DFT results

Q: What does r2SCAN give for YSnSi [Cmcm]?
A: The cell volume (Z = 4) is 279.7 Å³.

Task: estimate the PET-MAD-S 1.6 (machine-learned potential) result for trigonal In4Bi [P-3m1].
Answer: cell volume 137.8 Å³ and number of formula units Z 1

Q: What does vdW-DF3-opt2 give for zircon-type holmium(III) phosphate?
A: The cell volume is 283.7 Å³ and the number of atoms in the cell is 24.

Q: What does PBEsol give for trigonal Sn5Ge7Si4 [P3m1]?
A: The cell volume (16 atoms) is 407.4 Å³.

Task: estimate the LDA result for cubic Hg4SeS3 [P-43m].
Answer: cell volume 205.2 Å³ and number of formula units Z 1

Task: estimate the r2SCAN result for NbTa5C6 [P-3m1].
Answer: cell volume (12 atoms) 133.6 Å³

Task: estimate the HISS+SOC result for cubic IrGe2 [Fm-3m].
Answer: cell volume (12 atoms) 202.3 Å³

Q: What does MACE-MPA-0 (machine-learned potential) give for triclinic La4Se3S5 [P1]?
A: The cell volume is 291.7 Å³ and the number of formula units Z is 1.

Q: What does HSE06 give for orthorhombic palladium(IV) fluoride [Fdd2] (remark: doubtful)?
A: The cell volume (Z = 8) is 523.6 Å³.

Task: estimate the HSE06 result for monoclinic Ca2MnSbO6 [C2/m] (remark: not the ground state).
Answer: cell volume (Z = 2) 236.3 Å³

Q: What does r2SCAN give for Li4Ba6Mg2NF17 [P4/mmm]?
A: The cell volume (30 atoms) is 395.1 Å³.

Q: What does WC give for tetragonal HfNiCu [I4mm]?
A: The cell volume is 84.90 Å³ and the number of formula units Z is 2.

Task: estimate the r2SCAN result for rhombohedral TaV6N7 [R-3].
Answer: cell volume (hexagonal axes, Z = 3) 379.6 Å³ and volume per atom 9.038 Å³

Task: estimate the SevenNet-0 (machine-learned potential) result for monoclinic Si2GeO6 [C2].
Answer: cell volume (18 atoms) 246.7 Å³ and volume per atom 13.70 Å³

Task: estimate the r2SCAN result for trigonal CaMg4ZnP4 [P3m1].
Answer: cell volume (Z = 1) 197.4 Å³

Task: estimate the r2SCAN result for rhombohedral SmCd3 [R-3m].
Answer: cell volume (hexagonal axes, Z = 18) 1755 Å³

Task: estimate the r2SCAN+rVV10 result for monoclinic yttrium trichloride [C2/m].
Answer: cell volume 479.4 Å³ and number of atoms in the cell 16

Task: estimate the r2SCAN result for orthorhombic divanadium pentoxide [Fdd2].
Answer: cell volume (56 atoms) 1083 Å³

Task: estimate the PET-OMAD-S+D3(BJ) (machine-learned potential) result for C10H10F6ClN2P [C2/m].
Answer: cell volume (60 atoms) 673.2 Å³ and volume per atom 11.22 Å³

Q: What does PBEsol give for tetragonal Hf2SiC [P4/mmm]?
A: The cell volume is 61.63 Å³ and the number of atoms in the cell is 4.

Task: estimate the PBEsol result for rhombohedral Co2Pt2Ni3 [R-3m].
Answer: cell volume (hexagonal axes) 253.6 Å³ and number of formula units Z 3

Q: What does r2SCAN+U give for tetragonal RaBaFeWO6 [I-4m2]?
A: The cell volume (20 atoms) is 279.0 Å³.

Q: What does r2SCAN give for triclinic Na3SbO [P1]?
A: The cell volume (Z = 3) is 333.4 Å³ and the volume per atom is 22.23 Å³.

Q: What does r2SCAN+rVV10 give for orthorhombic SrScCuTe3 [Cmcm]?
A: The cell volume (24 atoms) is 659.9 Å³.